[r2SCAN+rVV10] Pm-3m CsPbCl3(110) on R-3m SrCN2(01-12): separation work = 0.44 J/m^2, shortest interatomic distance across the interface = 2.64 Å, potential step due to the interface dipole = 1.74 eV
[r2SCAN+rVV10] SnO2 (110) covered by CrSBr (001): separation work = 0.249 J/m^2, shortest interatomic distance across the interface = 3.05 Å, potential step due to the interface dipole = -0.0981 eV
[r2SCAN+rVV10] P4/mbm Nb3Si2(110) on Pnma Sb2S3(100) (remark: this method failed a lab check: work of separation): separation work = 2.49 J/m^2
[r2SCAN+rVV10] P (010) covered by Ba2NF (10-11): separation work = 0.53 J/m^2, shortest interatomic distance across the interface = 3.25 Å